Simulation summary

According to PBEsol+D3(BJ)-ATM, ordered In<sub>0.5</sub>Ga<sub>0.5</sub>Sb<sub>0.25</sub>P<sub>0.75</sub> in Cmm2 has a volume of the conventional unit cell (16 atoms) of 384.5 Å³ and a volume per atom of 24.03 Å³.

According to HISS, FeCo<sub>2</sub>Ir<sub>2</sub>ZnGa<sub>2</sub> in P4mm (remark: doubtful) has a volume of the conventional unit cell of 105.8 Å³ and a number of formula units Z of 1.

According to DFT-PBEsol, Pt<sub>2</sub>B (platinum boride) in P6<sub>3</sub>/mmc has a volume of the conventional unit cell (Z = 2) of 75.26 Å³.

According to PET-OMat-S (machine-learned potential), the W-Ru-Al compound W<sub>4</sub>Ru<sub>5</sub>Al in P4/mmm has a volume of the conventional unit cell (10 atoms) of 147.3 Å³.

According to PET-OMat-S (machine-learned potential), the Nb-Mo compound Nb<sub>4</sub>Mo in I4/m has a volume of the conventional unit cell (10 atoms) of 177.3 Å³.

At the DFT-PBE level, SnGe2 in Pnnm shows a volume of the conventional unit cell (Z = 2) of 145.4 Å³.

At the DFT (r2SCAN) level, the Mg-Sn-Bi compound Mg<sub>4</sub>Sn<sub>2</sub>Bi in P2<sub>1</sub>/m shows a volume of the conventional unit cell (14 atoms) of 346.9 Å³ and a volume per atom of 24.78 Å³.

At the PET-OMat-S (machine-learned potential) level, In<sub>4</sub>Al<sub>2</sub>P<sub>3</sub>Sb<sub>3</sub> in Cm shows a volume of the conventional unit cell of 694.1 Å³, a number of formula units Z of 2 and a volume per atom of 28.92 Å³.